Calculated properties

Calculations on Mg$_3$Ga$_6$Al [Immm] with DFT (r2SCAN) yield a volume of 18.5 Å³/atom.

Calculations on Sr2MnGe2O7 [P-421m] with r2SCAN+U yield a rms displacement at 298 K (O, c) of 0.099 Å and a rms displacement at 298 K (O, perpendicular to c) of 0.136 Å.

With r2SCAN+rVV10 with HSE06 band edges, we obtain for the Sr-terminated orthorhombic perovskite-type SrHfO$_3$ (101)–AgMg (110) interface an electron barrier of 2.69 eV.

Calculations on Ta$_3$W$_2$Mo$_4$ [P$\bar{3}$m1] with DFT (r2SCAN) yield a bulk modulus of 263 GPa.

With DFT (r2SCAN), we obtain for Cu$_3$Cr$_8$SnS$_{16}$ [R3m] (at T = 600 K) (remark: metallic, and in good metals electrons carry most of the heat; the lattice part leaves out scattering by electrons, so may be too high) a lattice thermal conductivity of 5.5 W/(m K), an isotopically pure lattice thermal conductivity of 5.5 W/(m K), a lattice thermal conductivity in 100 nm grains of 3.3 W/(m K), a lattice thermal diffusivity of 2.4 mm²/s, an isochoric heat capacity of 2.26 MJ/(m³ K) and a heat capacity weighted anharmonic linewidth percent of frequency of 2.0.

With r2SCAN+rVV10, we obtain for Na2LaTmTe4 [P2/m] a volume of 32.2 Å³/atom.

With r2SCAN+rVV10, we obtain for the (11-1) surface of Li2SnSe3 [Cc] (ending in half a plane of Se over 2 Li and, on the other side, ending in half a plane of Se over Sn) a mean surface energy of 0.53 J/m², a filled surface states above valence top of 0.64 eV and a mean tensile surface stress averaged over directions of 0.0 N/m.

With DFT (r2SCAN), we obtain for the (001) surface of Sc3Ru2Sn [P4/mmm] (ending in Sn over Sc and, on the other side, ending in Sc over Ru) a mean surface energy of 1.21 J/m² and a mean tensile surface stress averaged over directions of 3.1 N/m.

Calculations on Mg$_2$BeHgS$_4$ [R3m] with DFT (r2SCAN) yield a lowest optical phonon at the zone centre (negative if imaginary) of 16.18 cm⁻¹.

With r2SCAN+rVV10, we obtain for NaBr7 [P-1] a field gradient Vzz (Na) of 0.72 ×10²¹ V/m², a field gradient's asymmetry (Na) of 0.35, a quadrupole coupling size (Na) of 1.82 MHz and a highest NQR line (Na) of 0.926 MHz.

Calculations on 2H-Ag (applied [0001]–[11$\bar{2}$0] shear of +4.5%) with HSE12s yield a lowest optical phonon at the zone centre (negative if imaginary) of 65.07 cm⁻¹.

With r2SCAN+U, we obtain for Ni$_3$PdO$_6$ [R3] (at T = 600 K) a median free path (heat carriers) of 30 nm, a median speed (heat carriers) of 3.7 km/s and a median lifetime (heat carriers) of 6.1 ps.

With DFT-PBEsol, we obtain for Co$_7$Cu [Fm$\bar{3}$m] a density of states within about 0.2 eV of the Fermi level of 1.151 states/eV per atom, a spin polarisation near the Fermi level of -74.00 %, a shear modulus (Hill average) of 109.6 GPa, a Young's modulus (Hill average) of 285.2 GPa, an elastic constant C11 of 322.0 GPa and an elastic constant C12 of 197.1 GPa.

With DFT (r2SCAN), we obtain for La$_3$Cu$_2$In$_7$ [R$\bar{3}$m] a states at the Fermi level per eV per atom of its element (La 5d) of 0.99, a states at the Fermi level per eV per atom of its element (La 4f) of 0.072, a states at the Fermi level per eV per atom of its element (Cu 3d) of 0.056, a states at the Fermi level per eV per atom of its element (In 5s) of 0.031 and a states at the Fermi level per eV per atom of its element (In 5p) of 0.24.

With DFT (r2SCAN), we obtain for tetragonal Ag2NdGe2(1 1 4) [#139] a work function of 3.88 eV.

Calculations on Cu2SnTe4 [I-42m] with r2SCAN+rVV10 yield a plasma frequency of 3.55 eV, a rms Fermi velocity of 4.99 ×10⁵ m/s, a resistivity times mean free path of 20.9 ×10⁻¹⁶ Ω m², a lowest plasma frequency of 3.45 eV, a highest plasma frequency of 3.74 eV and a resistivity times mean free path along best axis of 19.6 ×10⁻¹⁶ Ω m².

With r2SCAN+rVV10 shifted to the HSE06 gap, we obtain for NpHI$_6$ [C2/m] a refractive index at long wavelengths of 2.73, an electronic permittivity of 7.43, a refractive index at 589 nm of 2.20, a birefringence at long wavelengths of 0.687, a birefringence at 589 nm of 0.247 and an onset of direct absorption at 1 per μm of 0.61 eV.

Calculations on LaRh$_3$Ge$_2$ [Imma] with DFT (r2SCAN) yield a permittivity at 633 nm (ε1) of 1.0 and a permittivity at 633 nm (ε2) of 22.

Calculations on electron transport in Dy$_3$AlC [Pm$\bar{3}$m] with hybrid DFT (HSE06) yield a highest power factor over relaxation time (300 K) of 4.1 ×10¹⁰ W/(m K² s), a highest power factor over relaxation time (600 K) of 14 ×10¹⁰ W/(m K² s) and a highest power factor over relaxation time (900 K) of 25 ×10¹⁰ W/(m K² s).

With r2SCAN shifted to the HSE06 gap with spin–orbit coupling, we obtain for YBiBr$_6$ [C2] a refractive index at 589 nm (perpendicular to the ab plane) of 2.19, a refractive index at 589 nm (along a) of 2.27 and a refractive index at 589 nm (along b) of 2.27.

With r2SCAN+rVV10, we obtain for CsRbBeCl4 [P21/m] a hole mass (along b) of 1.0 m_e and a hole mass (along a) of 7.2 m_e.

With DFT (r2SCAN), we obtain for Zr$_6$MnFe$_5$ [Immm] a site moments (Mn) of 3.56 μB.

Calculations on Zn4SeTe3 [I-42m] with PET-OMAD-S (machine-learned potential) yield an elastic constant C44 of 32.19 GPa, a Poisson's ratio (Hill average) of 0.300, a longitudinal speed of sound in a polycrystal of 3.832 km/s, a transverse speed of sound in a polycrystal of 2.047 km/s and an elastic Debye temperature of 228.3 K.

Calculations on Ca$_2$ZrO$_4$(111) surface [Pbam] (terminated by 2 O over CaO, from the bulk band edges) with hybrid DFT (HSE06) yield a surface ionization energy of 5.99 eV.

With DFT (r2SCAN), we obtain for Mg$_3$Bi [P6$_3$/mmc] an electrons per atom (filled shells, Bi 6s) of 1.9, a band centre from the Fermi level (filled shells, Bi 6s) of -11.58 eV, an electrons per atom (filled shells, Bi 6p) of 4.6 and a band centre from the Fermi level (filled shells, Bi 6p) of -3.43 eV.

Calculations on LiSr$_4$Ag$_3$ [Pmm2] with DFT (r2SCAN) yield a mean Bader basin volume (Li) of 4.6 Å³, a mean Bader basin volume (Sr) of 25.9 Å³ and a mean Bader basin volume (Ag) of 47.8 Å³.

With r2SCAN+rVV10, we obtain for La$_6$SiSe$_2$S$_3$ [C2/m] a mean interband ε2 from 800 to 2500 nm of 10.

Calculations on RbAgPaTe$_3$ [P2$_1$/m] with r2SCAN+rVV10 yield a mean Bader charge (Rb) of 0.80 e, a mean Bader charge (Ag) of 0.07 e, a mean Bader charge (Pa) of 1.90 e and a mean Bader charge (Te) of -0.92 e.

With DFT (r2SCAN), we obtain for Ni$_2$AuIn [Fm$\bar{3}$m] a volume of 14.4 Å³/atom.

With r2SCAN+rVV10, we obtain for C$_5$H$_8$O$_5$Zn [P2$_1$/c] a bulk over shear modulus of 2.06, a longitudinal sound speed of 4.48 km/s, a transverse sound speed of 2.43 km/s, a mean sound speed of 2.71 km/s, a Debye temperature of 392 K and a minimum lattice thermal conductivity of 1.2 W/(m K).

Calculations on Ba$_2$Rh$_3$PdBi$_4$ [P$\bar{4}$m2] with r2SCAN+rVV10 yield a mean Bader basin volume (Ba) of 26.1 Å³, a mean Bader basin volume (Rh) of 23.1 Å³, a mean Bader basin volume (Pd) of 22.2 Å³ and a mean Bader basin volume (Bi) of 26.6 Å³.

With r2SCAN+U, we obtain for Ca$_2$NpVO$_6$ [P2$_1$/c] a field gradient Vzz (Ca) of -2.56 ×10²¹ V/m², a field gradient's asymmetry (Ca) of 0.36, a quadrupole coupling size (Ca) of 2.52 MHz, a highest NQR line (Ca) of 0.534 MHz, a field gradient Vzz (V) of -6.74 ×10²¹ V/m² and a field gradient's asymmetry (V) of 0.26.